DFT results

Formula & Space group & System & Functional & Result \\
\hline
AgCuOsCl₆ & P3̄1c & - & r²SCAN & Bader volume averaged over Ag sites 19.5 Å^3; Bader volume averaged over Cu sites 11.2 Å^3; Bader volume averaged over Os sites 14.2 Å^3; Bader volume averaged over Cl sites 25.1 Å^3 \\
MnU2N3 & Immm & (011) surface, ending in half a plane of Mn over N & r²SCAN & outward displacement of the outermost Mn atoms relative to the slab centre 0.11 Å \\